Q: What does vdW-DF2 give for As2Se3 in #164?
A: The cell volume V is 135.2 Å³, the number of atoms in the cell is 5 and the volume per atom is 27.05 Å³.

Task: estimate the DFT-r2SCAN result for CaLa2Cu in #63.
Answer: cell volume V (Z = 4) 501.0 Å³

Task: estimate the DFT-HSE06 result for Ag2CrO4 in #62.
Answer: cell volume V (28 atoms) 405.4 Å³

Q: What does DFT-PBEsol give for BiInS2Te in #44?
A: The cell volume V (Z = 4) is 659.9 Å³ and the volume per atom is 33.00 Å³.

Task: estimate the MACE-MPA-0+D3(BJ) (machine-learned potential) result for BaCu2O2 in #141.
Answer: cell volume V (Z = 4) 325.9 Å³

Task: estimate the rev-vdW-DF2 result for Rb2GeClBr3 in Immm.
Answer: cell volume V (Z = 2) 495.0 Å³

Q: What does r2SCAN+rVV10 give for Ba2SiSe3S in #11?
A: The cell volume V is 409.8 Å³ and the number of atoms in the cell is 14.

Task: estimate the r2SCAN+rVV10 result for Li2Pb3Se4 in #12.
Answer: cell volume V (18 atoms) 450.4 Å³

Task: estimate the DFT-r2SCAN result for SrRh2Cu3 in #65.
Answer: cell volume V 194.8 Å³ and number of formula units Z 2

Task: estimate the PBE0 result for NaNbSi2O7·3H2O in #1.
Answer: cell volume V (Z = 2) 391.6 Å³

Task: estimate the DFT-PBEsol result for K3TaBi2O9 in #123.
Answer: cell volume V (15 atoms) 211.0 Å³ and volume per atom 14.07 Å³

Task: estimate the DFT-r2SCAN result for Sr4MnO5 in Pmn21.
Answer: cell volume V 324.2 Å³ and number of atoms in the cell 20

Q: What does DFT-r2SCAN give for La6Gd2O11 in P63/mmc?
A: The cell volume V (38 atoms) is 662.7 Å³.

Q: What does DFT-r2SCAN give for SrCu2P2 in #139?
A: The cell volume V is 166.8 Å³ and the number of formula units Z is 2.

Q: What does DFT-r2SCAN give for LaCu2Sn2 in #129?
A: The cell volume V (Z = 2) is 214.8 Å³.

Q: What does DFT-r2SCAN give for In2TeBr in #166?
A: The cell volume V (hexagonal axes) is 390.7 Å³ and the number of formula units Z is 3.

Q: What does HSE12s give for V3RuN in #221?
A: The cell volume V is 56.99 Å³ and the number of formula units Z is 1.

Task: estimate the TM result for Mg2Y2CuAu3 in #107.
Answer: cell volume V 312.0 Å³, number of atoms in the cell 16 and volume per atom 19.50 Å³

Task: estimate the DFT-r2SCAN result for LaCoGe2 in #63.
Answer: cell volume V 307.0 Å³ and number of formula units Z 4

Q: What does PET-OMat-S (machine-learned potential) give for TiZr4 in #87?
A: The cell volume V is 220.6 Å³ and the number of formula units Z is 2.

Q: What does DFT (LDA) give for CoCuSb6 in Pmn21?
A: The cell volume V (16 atoms) is 366.3 Å³.

Q: What does DFT-PBE give for Hg2Cd2Se2TeS in #35?
A: The cell volume V is 493.2 Å³ and the number of formula units Z is 2.

Task: estimate the DFT-r2SCAN result for V7Co5H10 in #123.
Answer: cell volume V 174.2 Å³, number of atoms in the cell 22 and volume per atom 7.920 Å³

Q: What does DFT-r2SCAN give for Th2Cu in #140?
A: The cell volume V is 305.6 Å³, the number of atoms in the cell is 12 and the volume per atom is 25.47 Å³.